DFT results

- orthorhombic SnSrS3 [No. 62]: r2SCAN+SOC (remark: The undoped crystal's own electrons and holes change the coefficient by 10 μV/K or more up to 10¹⁸ per cm³ at 900 K, and the second set's often at heavier doping and lower temperature too. Those values hang on the gap, and on giving electrons and holes the same relaxation time. r2SCAN usually makes a gap too narrow. HSE06 gives these bands a gap of 1.61 eV) undoped Seebeck coefficient (a, 600 K) 535 μV/K, undoped Seebeck coefficient (a, 900 K) 397 μV/K, undoped Seebeck coefficient (b, 600 K) -407 μV/K, undoped Seebeck coefficient (b, 900 K) -321 μV/K, undoped Seebeck coefficient (c, 600 K) -998 μV/K, undoped Seebeck coefficient (c, 900 K) -670 μV/K
- rhombohedral CdHgCl2 [No. 166]: r2SCAN+rVV10 energy above hull 77 meV/atom, cohesive energy 2.17 eV/atom, density 5.76 g/cm³, formation energy with spin-orbit coupling -0.972 eV/atom
- hexagonal Ni2LaGe [No. 194]: r2SCAN field gradient Vzz (La) -13.7 ×10²¹ V/m², field gradient's asymmetry (La) 0.00, quadrupole coupling size (La) 68.2 MHz, highest NQR line (La) 14.6 MHz, field gradient Vzz (Ni) 4.55 ×10²¹ V/m², field gradient's asymmetry (Ni) 0.00
- orthorhombic Ga2EuSe4 [No. 70]: r2SCAN0 calculated band gap 3.31 eV